DFT results

Tl4MnSnF12 in R-3m was studied in MACE-MPA-0 (machine-learned potential), where its lowest zone-centre optic mode frequency (negative when imaginary) equals -39.01 cm-1.